Calculated properties

| Crystal | Space group | System | Functional | Remark | Result |
|---|---|---|---|---|---|
| Ca2HfTiO6 | P4/mcc | - | GW (G0W0 from r2SCAN) | - | computed energy gap 4.83 eV |
| Hg3SbBr3 | Pm | - | r2SCAN+rVV10 | - | hull distance 78 meV/atom; E_coh 1.71 eV per atom; ρ_calc 6.80 g/cm³; SOC-corrected formation energy -0.353 eV per atom |
| Sb(0001)/rock salt-structured TiC(110) | - | - | r2SCAN+rVV10 | - | interfacial distance 1.79 Å |
| MgAgCl3 | P-31m | - | DFT (LDA) | - | volume 21.0 Å^3/atom |
| KGeH | P21/m | - | r2SCAN+rVV10 | - | monolayer thickness between outermost atomic centers 3.93 Å; bulk layer spacing d 6.33 Å; closest atomic contact between neighboring layers 3.65 Å |
| BaCa11 | P6/mmm | - | DFT (r2SCAN) | - | D(E_F) 1.16 per eV per atom |
| Sc2TiRu2 | Cmmm | - | DFT (r2SCAN) | elastically unstable | C44 -58.0 GPa; C55 35.2 GPa; C66 34.7 GPa |
| RbNdP4O12 | C2/c | - | DFT (r2SCAN) | - | number of electrons in occupied 2p states per O atom 5.0; normalized first moment of the occupied O 2p projected density of states about the VBM -2.77 eV |
| Au(111)/In2O3(110) (bixbyite type) | - | - | r2SCAN+rVV10 | this method failed a lab check: a work of adhesion's change between two substrates | work of separation (WoS) 1.14 J m-2; W_adh (upper limit 2 × metal surface energy) 1.14 J m-2; contact angle 94 deg |
| AuCd2GaTe4 | I-42m | - | B3LYP | - | computed energy gap 0.82 eV |
| TaFeRhGa | F-43m | - | DFT (r2SCAN) | - | unscreened Drude plasma frequency ħω_p 2.78 eV; lowest plasmon energy ħω_pl 16.67 eV; solar absorptance of an opaque sample 49 %; visible light transmittance of a 10 nm film 22 %; ⟨ε_2^inter⟩ (800–2500 nm) 28 |
| Hf2SnGeO8 | Cmm2 | neutral Ge on the Sn site (Ge_Sn), 48-atom cell, chemical potentials of the pure elements | PET-MAD-S 1.6 (machine-learned potential) | - | energy of formation 0.53 eV |
| SrLaMg4 | F-43m | - | DFT (r2SCAN) | - | Im ε_inter at ħω = 0.5 eV 93; Im ε_inter at ħω = 0.75 eV 98; Im ε_inter at ħω = 1 eV 49; Im ε_inter at ħω = 1.25 eV 27; Im ε_inter at ħω = 1.5 eV 18; Im ε_inter at ħω = 2 eV 8.4 |
| CaLa2In3Te6 | C2/m | - | r2SCAN+rVV10 | - | D(E_F) 0.39 per eV per atom |
| Al2TeO6 | P-31m | - | HLE16 | - | directional harmonic mean hole mass ⟨1/m_h*⟩⁻¹ 1.070 m₀ |
| Mg4Rh2SnSi | P-6m2 | - | DFT (r2SCAN) | - | C11 197 GPa; C12 109 GPa; C13 42.5 GPa; C33 123 GPa; C44 52.1 GPa |